When α-Hf is calculated with revPBE, the volume of the conventional unit cell is 45.83 Å³ and the number of atoms in the cell is 2.

We ran DFT (r2SCAN) on ZrAuAl (space group P6_3mc) and found that its volume of the conventional unit cell (6 atoms) is 112.6 Å³.

We ran DFT (r2SCAN) on TiBe2B2 (space group P-3m1) and found that its volume of the conventional unit cell is 47.35 Å³, its number of formula units Z is 1 and its volume per atom is 9.470 Å³.

When Hf2ZrMoN4 (space group P4mm) is calculated with PET-OMat-S (machine-learned potential), the volume of the conventional unit cell is 91.85 Å³, the number of formula units Z is 1 and the volume per atom is 11.48 Å³.

When CSi5 (space group I-4m2) is calculated with PET-OMAD-S (machine-learned potential), the volume of the conventional unit cell is 196.1 Å³ and the number of formula units Z is 2.

When Lu2GeO5 (space group C2/c) is calculated with hybrid DFT (HSE06), the volume of the conventional unit cell (Z = 8) is 886.4 Å³.

When beta-CeZnPO is calculated with MACE-MPA-0 (machine-learned potential), the volume of the conventional unit cell (hexagonal axes, Z = 6) is 425.9 Å³.

When Pd2CuSn4 (space group C2/m) is calculated with DFT (r2SCAN), the volume of the conventional unit cell is 292.2 Å³, the number of atoms in the cell is 14 and the volume per atom is 20.87 Å³.

We ran DFT (r2SCAN) on CrFe15P64 (space group C2) and found that its volume of the conventional unit cell is 2269 Å³ and its number of formula units Z is 2.

When V5S2 (space group I4/mmm) is calculated with HSE06+D3(BJ), the volume of the conventional unit cell (14 atoms) is 176.4 Å³.

We ran DFT (PBEsol) on Bi2HgSe2Cl4 (space group Pnnm) and found that its volume of the conventional unit cell (Z = 2) is 484.6 Å³ and its volume per atom is 26.92 Å³.

When YGa2 (space group P6/mmm) is calculated with vdW-DF-cx, the volume of the conventional unit cell is 61.11 Å³ and the number of atoms in the cell is 3.

When Li2Ni2Ga3 (space group R-3m) is calculated with DFT (r2SCAN), the volume of the conventional unit cell (hexagonal axes) is 265.0 Å³, the number of formula units Z is 3 and the volume per atom is 12.62 Å³.

When Au3Cd (space group Pm-3m) is calculated with DFT (r2SCAN), the volume of the conventional unit cell (Z = 1) is 72.08 Å³.

We ran DFT (r2SCAN) on FeNi2Pt2 (space group Cmmm) and found that its volume of the conventional unit cell (20 atoms) is 258.6 Å³.

When Pt2CuIn (space group P4/mmm) is calculated with DFT (r2SCAN), the volume of the conventional unit cell is 61.64 Å³ and the number of formula units Z is 1.

When LiAgS (space group P42/mmc) is calculated with PBEsol+D3, the volume of the conventional unit cell (6 atoms) is 102.4 Å³ and the volume per atom is 17.07 Å³.

When Mn3Fe8Si5 (space group Pm-3m) is calculated with DFT (PBEsol), the volume of the conventional unit cell is 166.9 Å³ and the number of atoms in the cell is 16.

We ran rVV10 on HfS2 (space group R-3m) and found that its volume of the conventional unit cell (hexagonal axes) is 209.1 Å³, its number of formula units Z is 3 and its volume per atom is 23.23 Å³.

We ran DFT (PBE) on NiAl2 (space group P-3m1) and found that its volume of the conventional unit cell (Z = 1) is 41.62 Å³.

We ran PET-OMAD-S (machine-learned potential) on In2GaP3 (space group P-3m1) and found that its volume of the conventional unit cell is 114.1 Å³ and its number of atoms in the cell is 6.

We ran DFT (r2SCAN) on Cs2Na3WAs3Se (space group P2_1/c) and found that its volume of the conventional unit cell is 1310 Å³ and its number of formula units Z is 4.

We ran r2SCAN+rVV10 on Rb2CuHgBr6 (space group C2/c) and found that its volume of the conventional unit cell (Z = 4) is 1270 Å³ and its volume per atom is 31.76 Å³.

We ran PET-OMat-S (machine-learned potential) on Mn3Ru4Zn (space group R-3m) and found that its volume of the conventional unit cell (hexagonal axes) is 320.5 Å³ and its number of atoms in the cell is 24.

We ran vdW-DF-cx on beta-SnS (space group Cmcm) and found that its volume of the conventional unit cell is 186.7 Å³ and its number of atoms in the cell is 8.

We ran DFT-LDA on TiIrCoGe (space group I-4m2) and found that its volume of the conventional unit cell is 103.0 Å³ and its number of formula units Z is 2.

We ran DFT (r2SCAN) on Mo2CH (space group P6_3/mmc) and found that its volume of the conventional unit cell (8 atoms) is 76.48 Å³.

When Nb3Mo3NiAl (space group Pmm2) is calculated with vdW-DF-C09, the volume of the conventional unit cell (8 atoms) is 124.3 Å³.

When AgCl3 (space group R-3m) is calculated with PET-MAD-S 1.6 (machine-learned potential), the volume of the conventional unit cell (hexagonal axes, 12 atoms) is 322.3 Å³.

We ran DFT (r2SCAN) on SnC3Si6 (space group Cm) and found that its volume of the conventional unit cell is 303.0 Å³ and its number of atoms in the cell is 20.

When LiTbGe (space group P-62m) is calculated with DFT (r2SCAN), the volume of the conventional unit cell (9 atoms) is 184.8 Å³.

When ZrRuIrAl (space group F-43m) is calculated with DFT (r2SCAN), the volume of the conventional unit cell (16 atoms) is 247.9 Å³ and the volume per atom is 15.50 Å³.